Simulation summary

formula  space group  method  result
Zr6AlN  R-3  GGA-PBEsol  volume of the unit cell (hexagonal axes, 24 atoms) 462.9 Å³
YIn2AlN4  I-4m2  GGA-PBE  conventional cell volume (16 atoms) 200.7 Å³
Mg3Al  P63/mmc  MEAM (force field)  unit cell volume 172.0 Å³; number of formula units Z 2
GeS  Imma  r2SCAN+D3(BJ)  cell volume (8 atoms) 207.8 Å³; volume per atom 25.97 Å³
KLuSnO4  Pmmn  r2SCAN+rVV10  unit cell volume 465.4 Å³; number of atoms in the cell 28
Ni7PtAl4  Pm  GGA-PBEsol  cell volume (12 atoms) 139.8 Å³; volume per atom 11.65 Å³
SmSI  Pca2_1  GGA-PBE  volume of the conventional unit cell 362.5 Å³; number of atoms in the cell 12
HfCrP  Pnma  PET-OMat-S (machine-learned potential)  volume of the conventional unit cell (12 atoms) 172.8 Å³; volume per atom 14.40 Å³